Computed values

| Compound | Space group | Method | Unit cell volume [Å³] | Number of formula units Z |
|---|---|---|---|---|
| trigonal In2AlP2Sb | P3m1 | DFT-PBE | 164.5 | 1 |
| orthorhombic YNi4Si | Cmmm | DFT-r2SCAN | 159.6 | 2 |